Simulation summary

1. Hg4MgS4Se (P2_1, no. 4): r2SCAN+rVV10 cell volume 510.8 Å³, number of formula units Z 2
2. Ca3PuTe4 (P4/mmm): r2SCAN+rVV10 cell volume V (8 atoms) 255.5 Å³